Calculated properties

- ReRb$_{2}$I$_{2}$Br$_{4}$ [I4/m]: r²SCAN+rVV10 shifted to the HSE06 gap refractive index at 589 nm (E ⊥ c) 2.13, refractive index along the c axis at 589 nm 2.30
- Tl3Ce2BiS6 [C2/m]: r²SCAN+rVV10 shifted to the HSE06 gap n (E ∥ b, λ = 589 nm) 2.64, principal refractive index at 589 nm (39° from a) 2.64, principal refractive index at 589 nm (axis inclined 21° to c) 2.66
- K2CrCl5·H2O [Pnma]: r²SCAN+U shifted to the HSE06 gap real part of the refractive index for E ∥ a at 589 nm 1.70, n (E ∥ b, λ = 589 nm) 1.75, refractive index along the c axis at 589 nm 1.73
- RuPS [P2$_{1}$/c]: r²SCAN shifted to the HSE06 gap n (E ∥ b, λ = 589 nm) 4.17, principal refractive index at 589 nm (34° from a) 4.78, principal refractive index at 589 nm (axis inclined 55° to c) 5.00
- C$_{3}$H$_{8}$N$_{2}$O$_{6}$Zn [P2$_{1}$2$_{1}$2$_{1}$]: r²SCAN+rVV10 shifted to the HSE06 gap real part of the refractive index for E ∥ a at 589 nm 1.53, n (E ∥ b, λ = 589 nm) 1.55, refractive index along the c axis at 589 nm 1.56
- silver(I) phosphate [Pmn2$_{1}$]: r²SCAN shifted to the HSE06 gap real part of the refractive index for E ∥ a at 589 nm 2.06, n (E ∥ b, λ = 589 nm) 2.11, refractive index along the c axis at 589 nm 2.03 [expt.: Ag3PO4 (cubic, H2_1 type): refractive index = 1.975 (at 589 nm)]
- Ca2PbUS6 [R3]: r²SCAN+rVV10 shifted to the HSE06 gap refractive index at 589 nm (E ⊥ c) 3.43, refractive index along the c axis at 589 nm 3.21
- RbBe2AsH2 [Cmcm]: r²SCAN shifted to the HSE06 gap real part of the refractive index for E ∥ a at 589 nm 2.11, n (E ∥ b, λ = 589 nm) 2.27, refractive index along the c axis at 589 nm 2.23
- MgTlTeI [P3m1]: r²SCAN+rVV10 shifted to the HSE06 gap refractive index at 589 nm (E ⊥ c) 2.60, refractive index along the c axis at 589 nm 2.72
- Ag$_{2}$Fr$_{3}$F$_{9}$ [P$\bar{3}$m1]: r²SCAN shifted to the HSE06 gap refractive index at 589 nm (E ⊥ c) 2.23, refractive index along the c axis at 589 nm 2.12
- Bi$_{2}$GeS$_{4}$ [Pnma]: r²SCAN shifted to the HSE06 gap + SOC real part of the refractive index for E ∥ a at 589 nm 4.09, n (E ∥ b, λ = 589 nm) 4.60, refractive index along the c axis at 589 nm 4.76
- V$_{2}$MnNiO$_{7}$ [C2]: r²SCAN+U shifted to the HSE06 gap principal refractive index at 589 nm (3° from a) 2.36, n (E ∥ b, λ = 589 nm) 2.56, index of refraction at 589 nm almost perpendicular to the ab-plane 2.58